DFT-r2SCAN predicts that LiBC (P6₃/mmc) has a volume of the conventional unit cell of 45.54 Å³ and a number of formula units Z of 2.

DFT-r2SCAN predicts that Tm₄O₇BCl (P2₁/c) has a unit cell volume of 692.1 Å³ and a number of formula units Z of 4.

DFT-PBEsol predicts that Y₂MgO₄ (Cmce) has a cell volume of 338.3 Å³, a number of formula units Z of 4 and a volume per atom of 12.08 Å³.

optPBE-vdW predicts that BeZnPb2P2As2 (P1) has a volume of the unit cell of 197.3 Å³ and a number of formula units Z of 1.

r2SCAN+D3 gives TlAsSe₂ (P2₁/c) a cell volume V (Z = 16) of 1770 Å³.

DFT-r2SCAN gives rutile FeF₂ a unit cell volume of 72.06 Å³ and a number of atoms in the cell of 6.

DFT-HSE06 gives Sn₄GeTe₅ (I4) a cell volume V (20 atoms) of 628.0 Å³.

Tersoff (force field) gives Ge₅Si (P3m1) a cell volume (6 atoms) of 133.0 Å³.

DFT-HSE06 gives Rb3Ac2Ta3O12 (R3) a cell volume V (hexagonal axes) of 918.0 Å³ and a number of atoms in the cell of 60.

DFT-PBEsol gives V2AuCu (P4mm) a unit cell volume (4 atoms) of 54.60 Å³ and a volume per atom of 13.65 Å³.

DFT-PBEsol gives spinel Co₂ZnS₄ a unit cell volume (Z = 8) of 853.2 Å³.

DFT-PBE predicts that MoWTi₂Si₄ (Pmm2) has a volume of the unit cell of 118.0 Å³, a number of formula units Z of 1 and a volume per atom of 14.75 Å³.

DFT (LDA) predicts that Au₂AgTeSe₃Br (Cm) has a cell volume V of 394.6 Å³ and a number of atoms in the cell of 16.

MACE-MPA-0+D3(BJ) (machine-learned potential) gives β-In₂CdSe₄ (I4̄) a unit cell volume of 402.3 Å³ and a number of formula units Z of 2.

DFT-HSE06 gives Ag₂O₃ (Fdd2) a volume of the unit cell (40 atoms) of 506.7 Å³.

DFT-PBEsol predicts that Bi₅MgLa₃ (P6₃/mcm) has a unit-cell volume of 530.8 Å³, a number of atoms in the cell of 18 and a volume per atom of 29.49 Å³.